Calculated properties

PtIrB [P2<sub>1</sub>/m] / DFT-r2SCAN / energy above hull: 62 meV/atom / cohesive energy: 6.56 eV/atom / states at Fermi level: 0.35 per eV per atom / unenhanced Sommerfeld coefficient: 2.49 mJ/(mol K²) / density: 17.28 g/cm³ / formation energy with spin-orbit coupling: -0.201 eV/atom
Zr2Ni2Ga [Immm] / DFT-r2SCAN / energy above hull: 40 meV/atom / cohesive energy: 5.26 eV/atom / states at Fermi level: 0.70 per eV per atom / unenhanced Sommerfeld coefficient: 8.30 mJ/(mol K²) / density: 7.69 g/cm³